r2SCAN predicts that substitutional Co on the Cu site (site 3 of 6) in AgCu2 (space group Cm) (on 1 of 24 sublattice sites) has a density of electronic states g(E) within roughly 0.4 eV on either side of the Fermi level of 0.297 states/eV per atom, a near-EF spin polarization of -4.05 %, a total spin magnetic moment of the cell of 1.978 μB and a largest local magnetic moment (spin contribution) of 1.959 μB.

r2SCAN predicts that a dilute Mg impurity in Nb3Se4 (space group P6_3/m) (remark: it replaces Nb; with a chemical potential of -0.83 eV for the replaced atom) has a ΔH_sol (elemental solute reference) of -0.81 eV.

r2SCAN+rVV10 gives Na3Ac3US8 (space group R-3m) a theoretical energy gap of 0.61 eV.

r2SCAN gives Y2Pt4Ga5 (space group Fmmm) an electronic DOS at the Fermi energy of 0.25 per eV per atom.